Calculated properties

- monoclinic HfV2PtS8 [C2/m, #12], with the lattice vectors of HfSn2PtS8: HSE06 largest local spin magnetic moment μ_spin 1.120 μB
- monoclinic La5B2N6 [C2/m, #12]: r2SCAN density of electronic states at εF 0.093 per eV per atom